FeGa3Sc4 (#123) was studied in DFT (PBEsol), where its unit-cell volume (8 atoms) equals 137.5 Å³.
Within DFT-LDA, YCu3P2 (P-3m1) is found to have a unit-cell volume (Z = 1) of 84.57 Å³.